First-principles data

r²SCAN run on BaMg6Sn6 (Immm) finished: L* = 85, CIELAB a* (+ red, − green) = -2, b* = -2, CIELAB chroma C* = 2
r²SCAN run on V2Ca2O7 (P-1, triclinic) finished: clamped-ion dielectric permittivity ε(∞) = 3.78, lattice contribution to the permittivity ε_latt = 9.84, refr. index = 1.94, refractive index anisotropy (Δn) = 0.192, normal-incidence reflectance below the band gap = 0.103, α_e = 16.6 Å³ per formula unit
r²SCAN run on NiTi2Ge2 (C2/m, monoclinic) finished: elastic tensor component C44 = 88.1 GPa, elastic tensor component C55 = 72.2 GPa, elastic tensor component C66 = 79.3 GPa
r²SCAN run on CuY2B2 (Cmmm, orthorhombic) finished: fractional change in magnetic moment per fractional change in volume = 1.19, bulk modulus under hydrostatic loading = 96.9 GPa
r²SCAN run on AuHf (P4/nmm, tetragonal) (remark: without LO-TO splitting) finished: highest Γ-point phonon frequency = 163 cm-1
r²SCAN + SOC run on WMg3N4 (Pmn21, orthorhombic), electrons finished: 600 K Seebeck coefficient when doped to 1e+18 carriers per cubic centimeter = -815 μV K⁻¹, 600 K Seebeck coefficient when doped to 1e+19 carriers per cubic centimeter = -616 μV K⁻¹, 600 K Seebeck coefficient when doped to 1e+20 carriers per cubic centimeter = -419 μV K⁻¹, 600 K Seebeck coefficient when doped to 1e+21 carriers per cubic centimeter = -224 μV K⁻¹
r²SCAN run on CaAgVO4 (Pnma) finished: conduction-band Fröhlich electron–phonon coupling constant = 3.87, conduction-band polaron binding energy = 186 meV, electron polaron effective mass = 4.2 mₑ, dimensionless Fröhlich hole–phonon coupling constant = 4.49, binding energy of the hole polaron = 212 meV, hole effective mass including the polaron correction = 6.9 mₑ
r²SCAN run on FeLa2C2 (C2/m, monoclinic) finished: atomic volume = 18.2 Å³/atom